crystal	symmetry	functional	remark	result
ThLi2As2	P-3m1	TASK	-	computed smallest vertical gap minus fundamental gap at the TASK level 0.24 eV
Sr3Fe2TeO9	P-3m1	r2SCAN+U shifted to the HSE06 gap	-	n_⊥c (λ = 589 nm) 2.11; refractive index n_c at 589 nm 2.09
Pnma La2TiO5(001) on F-43m AlSb(110)	-	r2SCAN+rVV10	-	work of separation 0.76 J/m^2; shortest interatomic distance across the interface 1.74 Å; potential step due to the interface dipole -1.52 eV
non-crystalline lead niobium zirconium bismuth oxide (Nb/(Pb+Nb+Zr+Bi) = 0.27, Zr/(Pb+Nb+Zr+Bi) = 0.2, Bi/(Pb+Nb+Zr+Bi) = 0.08)	-	r2SCAN+rVV10	a learned potential made the glass; the cells have voids	specific heat capacity in the harmonic approximation at 100 K 0.153 J/(g K); specific heat capacity in the harmonic approximation at 150 K 0.207 J/(g K); specific heat capacity in the harmonic approximation at 200 K 0.247 J/(g K); specific heat capacity in the harmonic approximation at 250 K 0.275 J/(g K); specific heat capacity in the harmonic approximation at 300 K 0.296 J/(g K); specific heat capacity in the harmonic approximation at 400 K 0.322 J/(g K)